First-principles data

Crystal  Functional  Remark  Threshold shift [V]  Added thickness [Å]  Energy per cation from its crystalline oxide [eV]
amorphous SiO2/largely crystalline HfO2 with a mixed oxide layer of 50% Sc and 50% Ta at 10.9×10¹⁴ cations/cm²  r2SCAN meta-GGA  a learned potential made the glass; this method failed its lab check  -0.111  4.075  0.190
a-SiO2/(Ba,W)Ox/a-HfO2 (Ba:W = 75:25 in the interlayer)  r2SCAN meta-GGA  a learned potential made the glass  -1.11  3.43  -1.37
amorphous SiO2/largely crystalline HfO2 with a layer of Ag oxide at 10.9×10¹⁴ cations/cm²  r2SCAN meta-GGA  a learned potential made the glass; this method failed its lab check  -1.134  2.869  0.033
amorphous SiO2/predominantly crystalline HfO2 with an oxide layer of 75% cerium and 25% aluminum  r2SCAN meta-GGA  a learned potential made the glass  -0.369  2.756  0.501